Simulation summary

formula; symmetry; method; result
IrSi3; P6_3mc, hexagonal; rev-vdW-DF2; "unit cell volume 125.8 Å³; number of formula units Z 2"
ordered Sn0.125Si0.875; Amm2, orthorhombic; LDA; unit cell volume (16 atoms) 339.8 Å³
TlNaO; P3m1, trigonal; r2SCAN; "unit cell volume 55.83 Å³; number of atoms in the cell 3; volume per atom 18.61 Å³"
Sn2BiTaO6; Pmm2; PBEsol; "unit-cell volume 163.9 Å³; number of formula units Z 1"
HfSrS3; Cmcm, orthorhombic; r2SCAN+rVV10; "volume of the unit cell 447.4 Å³; number of atoms in the cell 20"
CuF; F-43m; PET-MAD (a learned potential that was trained on r2SCAN), at its own relaxed structure and not DFT's; "unit cell volume (Z = 4) 108.7 Å³; volume per atom 13.59 Å³"
Bi3FeCa8ON2; P4/mmm, tetragonal; r2SCAN+rVV10; volume of the conventional unit cell (15 atoms) 331.6 Å³
N3S20Cl4As; P1, triclinic; r2SCAN+D4; "cell volume V 760.5 Å³; number of formula units Z 1"